DFT results

[r2SCAN] Y₂RhSb (space group Amm2): unscreened plasma energy of free electrons = 1.86 eV, least unscreened plasma energy over polarisations = 0.93 eV, lowest plasmon = 14.00 eV, sunlight absorbed by an opaque piece = 49 %, daylight through a 10 nm film = 25 %, width of hyperbolic range = 0.00 eV
[r2SCAN+rVV10] K₃Ag₂PbCl₉ (space group P3̄m1): unscreened plasma energy of free electrons = 1.81 eV, least unscreened plasma energy over polarisations = 1.56 eV, lowest plasmon = 2.05 eV, width of clear window above plasmon = 2.84 eV, plasmonic quality −ε1/ε2 at 633 nm = 0.25, sunlight absorbed by an opaque piece = 73 %
[r2SCAN] MnFeGe (space group P-62m): unscreened plasma energy of free electrons = 3.20 eV, least unscreened plasma energy over polarisations = 2.91 eV, lowest plasmon = 19.90 eV, sunlight absorbed by an opaque piece = 43 %, daylight through a 10 nm film = 20 %, width of hyperbolic range = 0.00 eV
[r2SCAN] W4SiB (space group P4/mcc): unscreened plasma energy of free electrons = 5.28 eV, least unscreened plasma energy over polarisations = 4.32 eV, sunlight absorbed by an opaque piece = 39 %, daylight through a 10 nm film = 19 %, width of hyperbolic range = 0.00 eV, mean interband ε2 from 800 to 2500 nm = 39
[r2SCAN] Sr₂Cu₃AgP₄ (space group P4̄m2): unscreened plasma energy of free electrons = 4.23 eV, least unscreened plasma energy over polarisations = 2.36 eV, lowest plasmon = 15.15 eV, sunlight absorbed by an opaque piece = 51 %, daylight through a 10 nm film = 62 %, width of hyperbolic range = 0.20 eV
[r2SCAN] YSc₃Pd₄ (space group P4/mmm): unscreened plasma energy of free electrons = 6.28 eV, lowest plasmon = 10.86 eV, plasmonic quality −ε1/ε2 at 633 nm = 0.88, sunlight absorbed by an opaque piece = 38 %, daylight through a 10 nm film = 55 %, width of hyperbolic range = 0.00 eV
[r2SCAN] HfRh4Zn3 (space group P4/mmm): unscreened plasma energy of free electrons = 4.57 eV, least unscreened plasma energy over polarisations = 4.38 eV, lowest plasmon = 14.09 eV, sunlight absorbed by an opaque piece = 45 %, daylight through a 10 nm film = 22 %, width of hyperbolic range = 0.00 eV
[r2SCAN] W₂Ru₅ZnB₂ (space group P4/mbm): unscreened plasma energy of free electrons = 3.84 eV, least unscreened plasma energy over polarisations = 1.77 eV, sunlight absorbed by an opaque piece = 42 %, daylight through a 10 nm film = 16 %, width of hyperbolic range = 0.16 eV, mean interband ε2 from 800 to 2500 nm = 30
[r2SCAN] Sc₃Pt₄Al (space group P4/mmm): unscreened plasma energy of free electrons = 6.01 eV, least unscreened plasma energy over polarisations = 4.36 eV, lowest plasmon = 13.53 eV, plasmonic quality −ε1/ε2 at 633 nm = 0.69, sunlight absorbed by an opaque piece = 35 %, daylight through a 10 nm film = 43 %
[r2SCAN] CaPt₄B (space group P6/mmm): unscreened plasma energy of free electrons = 4.49 eV, least unscreened plasma energy over polarisations = 4.01 eV, lowest plasmon = 19.77 eV, plasmonic quality −ε1/ε2 at 633 nm = 0.23, sunlight absorbed by an opaque piece = 39 %, daylight through a 10 nm film = 26 %
[r2SCAN] MgHfIrGa (space group F4̄3m): unscreened plasma energy of free electrons = 3.70 eV, lowest plasmon = 13.70 eV, sunlight absorbed by an opaque piece = 47 %, daylight through a 10 nm film = 30 %, mean interband ε2 from 800 to 2500 nm = 36
[r2SCAN] SrCaPd₂Al₄ (space group Amm2): unscreened plasma energy of free electrons = 4.61 eV, least unscreened plasma energy over polarisations = 3.80 eV, lowest plasmon = 12.82 eV, plasmonic quality −ε1/ε2 at 633 nm = 0.47, sunlight absorbed by an opaque piece = 39 %, daylight through a 10 nm film = 41 %
[r2SCAN] SrY(BO₃)₂ (space group R3̄): unscreened plasma energy of free electrons = 1.00 eV, least unscreened plasma energy over polarisations = 0.57 eV, lowest plasmon = 0.61 eV, width of clear window above plasmon = 0.18 eV, sunlight absorbed by an opaque piece = 89 %, daylight through a 10 nm film = 95 %
[r2SCAN] Sc₆Ni₅Cu (space group Cmmm): unscreened plasma energy of free electrons = 5.75 eV, least unscreened plasma energy over polarisations = 5.60 eV, lowest plasmon = 13.33 eV, plasmonic quality −ε1/ε2 at 633 nm = 0.11, sunlight absorbed by an opaque piece = 40 %, daylight through a 10 nm film = 49 %
[r2SCAN] MgPdGa (space group Pnma): unscreened plasma energy of free electrons = 5.38 eV, least unscreened plasma energy over polarisations = 4.21 eV, lowest plasmon = 14.58 eV, plasmonic quality −ε1/ε2 at 633 nm = 0.73, sunlight absorbed by an opaque piece = 32 %, daylight through a 10 nm film = 31 %
[r2SCAN+rVV10] LaTe₃ (space group Cmcm): unscreened plasma energy of free electrons = 5.79 eV, least unscreened plasma energy over polarisations = 0.58 eV, lowest plasmon = 15.66 eV, plasmonic quality −ε1/ε2 at 633 nm = 0.80, sunlight absorbed by an opaque piece = 43 %